First-principles data

InGa2Te3 in C2/m, As on Te's site, site 4i at 0.16 0 0.69, in the growth that favours it most by r²SCAN+rVV10 with HSE06 band edges => formation energy ΔE$_{f}$ with the Fermi level at the center of the bandgap 0.46 eV
WMoS$_{4}$ in P-3m1, point defect Va$_{\mathrm{S}}$, Wyckoff position 2d (1/3, 2/3, 0.44), most favorable growth conditions for the defect by r²SCAN+rVV10 with HSE06 band edges => formation energy ΔE$_{f}$ with the Fermi level at the center of the bandgap 1.77 eV
Ge$_{4}$Se$_{9}$ in Pca2$_{1}$, point defect Br$_{\mathrm{Se}}$, at (0.15, 0.34, 0.48) on Wyckoff site 4a, growth optimized to form this defect by r²SCAN+rVV10 with HSE06 band edges => formation energy ΔE$_{f}$ with the Fermi level at the center of the bandgap 1.58 eV
BaGa2Ge2O8 in P21/c, N on O's site, site 4e at 0.01 0.08 0.3, in the growth that favours it most by r²SCAN with HSE06 band edges => formation energy ΔE$_{f}$ with the Fermi level at the center of the bandgap 2.80 eV
SrCa$_{8}$As$_{6}$ in R-3, point defect La$_{\mathrm{Sr}}$, at the chemical potential limit most favorable to the defect by r²SCAN+rVV10 with HSE06 band edges (remark: further charges may be stable) => formation energy ΔE$_{f}$ with the Fermi level at the center of the bandgap 0.26 eV
6H-perovskite Ba$_{3}$MgSb$_{2}$O$_{9}$, point defect Mg$_{\mathrm{Ba}}$, Wyckoff position 4f (1/3, 2/3, 0.09), most favorable growth conditions for the defect by r²SCAN with HSE06 band edges => formation energy ΔE$_{f}$ with the Fermi level at the center of the bandgap 2.14 eV
InTe in R-3m, In vacancy, in the growth that favours it most by r²SCAN+rVV10 with HSE06 band edges (remark: further charges may be stable) => formation energy ΔE$_{f}$ with the Fermi level at the center of the bandgap 0.58 eV
Mg$_{2}$Si$_{2}$As$_{3}$P in C2, point defect Va$_{\mathrm{Mg}}$, at the chemical potential limit most favorable to the defect by r²SCAN with HSE06 band edges => formation energy ΔE$_{f}$ with the Fermi level at the center of the bandgap 1.94 eV
Sr$_{3}$Ga$_{3}$SbSi$_{2}$O$_{14}$ in P321, point defect Li$_{\mathrm{Sr}}$, at the chemical potential limit most favorable to the defect by r²SCAN with HSE06 band edges (remark: further charges may be stable) => formation energy ΔE$_{f}$ with the Fermi level at the center of the bandgap 1.21 eV
Bi6SiTe10 in R-3m, Te vacancy, site 6c at 0 0 0.18, in the growth that favours it most by r²SCAN+rVV10 with HSE06 band edges (remark: further charges may be stable; By its imaginary polar vibration the perfect crystal would distort at 0 K, and these numbers are for the undistorted form) => formation energy ΔE$_{f}$ with the Fermi level at the center of the bandgap 1.33 eV
MgBeS$_{2}$ in I-42d, point defect Va$_{\mathrm{S}}$, at the chemical potential limit most favorable to the defect by r²SCAN with HSE06 band edges => formation energy ΔE$_{f}$ with the Fermi level at the center of the bandgap 1.94 eV
Mg2CdZn2Te5 in I-4m2, Co on Mg's site, in the growth that favours it most by r²SCAN+rVV10 with HSE06 band edges => formation energy ΔE$_{f}$ with the Fermi level at the center of the bandgap 0.49 eV
1:2 ordered perovskite barium magnesium tantalum oxide, point defect Ta$_{\mathrm{Mg}}$, at the chemical potential limit most favorable to the defect by r²SCAN with HSE06 band edges (remark: further charges may be stable) => formation energy ΔE$_{f}$ with the Fermi level at the center of the bandgap -4.45 eV
Y3CuGeS7 in P63, N on S's site, site 2b at 1/3 2/3 0.79, in the growth that favours it most by r²SCAN with HSE06 band edges (remark: further charges may be stable) => formation energy ΔE$_{f}$ with the Fermi level at the center of the bandgap 2.23 eV
2H-BaNiO3 in P63/mmc, N on O's site, in the growth that favours it most by r²SCAN with HSE06 band edges => formation energy ΔE$_{f}$ with the Fermi level at the center of the bandgap 3.31 eV
SrLaAgSe2S in Cmcm, Y on Sr's site, in the growth that favours it most by r²SCAN+rVV10 with HSE06 band edges => formation energy ΔE$_{f}$ with the Fermi level at the center of the bandgap 1.21 eV